Rh<sub>14</sub>SiGe [Fmm2] by GGA-PBEsol => cell volume 869.6 Å³, number of atoms in the cell 64
Ba<sub>3</sub>InO [Pm-3m] by DFT-LDA => volume of the conventional unit cell (5 atoms) 154.0 Å³, volume per atom 30.80 Å³
InI [Cmcm] by GGA-PBEsol => conventional cell volume 275.1 Å³, number of atoms in the cell 8, volume per atom 34.38 Å³
BaMg<sub>4</sub>La [F-43m] by GGA-PBEsol => volume of the unit cell 711.8 Å³, number of atoms in the cell 24
CuPd<sub>2</sub>Te<sub>2</sub> [C2] by r²SCAN+rVV10 => volume of the unit cell 412.8 Å³, number of formula units Z 4
PbAl<sub>2</sub>ZrO<sub>6</sub> [Imm2] by SevenNet-0 (machine-learned potential) => unit cell volume 216.0 Å³, number of formula units Z 2
CrAu<sub>8</sub>Ga<sub>2</sub> [C2/m] by r²SCAN => cell volume (Z = 2) 381.7 Å³
LaWN<sub>2</sub> [P4/mmm] by PET-OMat-S (machine-learned potential) => cell volume (Z = 1) 57.95 Å³